First-principles data

r²SCAN, against HSE06's band edges run on Cu2GeO3 (Cc, No. 9), point defect Rh(Ge) finished: defect donor level below the conduction band edge = 0.93 eV, acceptor CTL w.r.t. VBM = 1.35 eV, ionization energy of the deepest defect level, measured from the nearer band edge = 0.62 eV, peak emission energy Eem of the defect = 1.06 eV, classical carrier capture barrier ΔEb = 0.96 eV